Compound & Symmetry & Case & Functional & Remark & Result \\
\hline
Ba$_2$NiCuSb$_2$ & P-6m2, no. 187 & - & r²SCAN+rVV10 & - & shear modulus of elasticity 29.0 GPa; Young's modulus (Y) 73.9 GPa; Poisson's ratio σ 0.28; density 6.29 g cm⁻³; bulk modulus B 54.3 GPa; elastic anisotropy index Aᵁ 0.08 \\
Ba$_4$Pt$_3$Zn & Pmm2, no. 25 & - & DFT (r2SCAN) & metallic, and in good metals electrons carry most of the heat & Pugh's ductility index (B/G) 2.47; v$_l$ 2.62 km/s; transverse sound velocity 1.34 km/s; average acoustic velocity 1.50 km/s; Debye temperature 142 K; minimum lattice contribution to the thermal conductivity 0.30 W m-1 K-1 \\
HgMnTiI$_6$ & P312, no. 149 & - & r²SCAN+U+rVV10 & - & magnetic moment 0.00 μB per atom \\
C$_3$H$_4$ON$_2$S & P-1, no. 2 & - & r²SCAN+rVV10 & - & bulk modulus B 16 GPa \\
In$_6$MoO$_{12}$ & R-3, no. 148 & n-type conduction & r²SCAN with spin–orbit coupling & - & max. power factor/τ (T = 300 K) 10 ×10¹⁰ W/(m K² s); max. power factor/τ (T = 600 K) 11 ×10¹⁰ W/(m K² s); max. power factor/τ (T = 900 K) 10 ×10¹⁰ W/(m K² s) \\
KNbWO6 & Ima2 & - & DFT (r2SCAN) & - & heat of formation -2.60 eV per atom \\
CsNi2F6 & Fd-3m & - & r²SCAN+U & may be too low, without LO-TO splitting & max. phonon frequency 529 1/cm \\
BaPt(BO$_3$)$_2$ & R-3, no. 148 & - & DFT (r2SCAN) & - & Pugh's ductility index (B/G) 2.98; v$_l$ 5.39 km/s; transverse sound velocity 2.59 km/s; average acoustic velocity 2.91 km/s; Debye temperature 374 K; minimum lattice contribution to the thermal conductivity 1.1 W m-1 K-1 \\
Li$_2$PdP$_2$O$_7$ & Imma, no. 74 & 300 K & DFT (r2SCAN) & - & lattice thermal conductivity κ$_L$ 5.0 W m-1 K-1; κ$_L$ (isotopically pure) 5.1 W m-1 K-1; lattice thermal conductivity at a crystallite size of 100 nm 3.5 W m-1 K-1; lattice thermal diffusivity α$_L$ 2.3 mm²/s; C$_V$ per unit volume 2.16 MJ/(m³ K); mode-heat-capacity-weighted average anharmonic linewidth as a percentage of frequency 1.7 \\
Bi$_2$MgPtO$_6$ & P2$_1$/c, no. 14 & 600 K & DFT (r2SCAN) & - & median phonon mean free path for heat conduction 19 nm; median v$_g$ of heat-carrying phonons 2.3 km/s; κ-weighted median phonon relaxation time 7.9 ps \\
ZnTlAlSe$_3$Te & P1, no. 1 & -0.5% (001) biaxial strain & DFT (r2SCAN) & - & lowest zone-center optical phonon frequency (negative if imaginary) 56.01 1/cm \\
Ba$_4$Nb$_3$O$_{10}$ & I4/mmm, no. 139 & - & DFT (r2SCAN) & - & free-carrier plasma energy without interband screening 3.47 eV; unscreened plasma energy (minimum over polarisation directions) 1.50 eV; lowest plasmon frequency 2.01 eV; width of the transparency window above the plasmon 2.66 eV; average imaginary part of the interband relative permittivity (800–2500 nm) 8.5 \\
bixbyite In2O3 & Ia-3 & interstitial F next to interstitial H & hybrid DFT (HSE06) & - & E(0/+1) - E$_{VBM}$ 0.29 eV; E$_{CBM}$ - E(0/+1) 2.31 eV \\
Na$_3$Y$_3$PaS$_8$ & R-3m, no. 166 & - & r²SCAN shifted to the HSE06 gap & - & theoretical onset–gap separation (E$_{onset}$ − E$_{gap}$) 0.12 eV; lowest photon energy with direct absorption coefficient α$_{dir}$ ≥ 10 μm⁻¹ 4.61 eV; direct absorption coefficient at 589 nm 2.4 per μm; theoretical maximum power conversion efficiency of a 0.5 μm thick solar cell from direct absorption 19.4 % \\
Sr3LaPd4 & P4/mmm & neutral La vacancy, 32-atom cell, from the pure elements & PET-OMAD-S (machine-learned potential) & - & energy of formation 3.14 eV \\
Cu$_2$HgSiTe$_2$S$_2$ & C2, no. 5 & - & HSE06 with spin–orbit coupling & - & intrinsic S at T = 600 K (DOS scattering model) -728 μV K⁻¹; intrinsic S at T = 900 K (DOS scattering model) -500 μV K⁻¹ \\
Y4Rh9Si5 & R-3m & - & DFT (r2SCAN) & - & volume per atom 16.3 Å³ per atom \\
Li$_2$CeCoF$_8$ & Cmmm, no. 65 & - & hybrid DFT (HSE06) & - & highest Co on-site moment magnitude within atom-centered spheres 2.62 μB \\
Ga2VO4 & Imma & - & r²SCAN+U+rVV10 & - & volume per atom 10.4 Å³ per atom \\
Cs$_4$La$_3$PuTe$_8$ & R-3m, no. 166 & - & r²SCAN+rVV10 & - & formation energy relative to the convex hull 1 meV atom⁻¹; E$_{coh}$ per atom 4.16 eV per atom; density 5.42 g cm⁻³; formation energy with SOC -1.675 eV per atom \\
Ca$_2$NiIrN$_2$ & Pmmm, no. 47 & - & DFT (r2SCAN) & - & N_3d(E$_F$) of Ca in states/(eV·Ca atom) 0.14; N_3d(E$_F$) of Ni in states/(eV·Ni atom) 0.72; N_5d(E$_F$) of Ir in states/(eV·Ir atom) 0.56; N_2p(E$_F$) of N in states/(eV·N atom) 0.29 \\
Na$_2$Mn$_2$OSe$_2$ & I4/mmm, no. 139 & - & r²SCAN shifted to the HSE06 gap & - & theoretical onset–gap separation (E$_{onset}$ − E$_{gap}$) 0.71 eV; lowest photon energy with direct absorption coefficient α$_{dir}$ ≥ 10 μm⁻¹ 3.19 eV; direct absorption coefficient at 589 nm 0.00 per μm; theoretical maximum power conversion efficiency of a 0.5 μm thick solar cell from direct absorption 2.4 % \\
Cd$_2$V$_3$O$_8$ & C2/m, no. 12 & - & DFT (r2SCAN) & - & heat of formation -2.26 eV per atom \\
ScTaPt2Sn2 & Pmn21 & - & DFT (r2SCAN) & - & electron effective mass along [001] 0.71 m₀; effective electron mass in the a direction 0.94 m₀; m$_e$*[010] 1.4 m₀ \\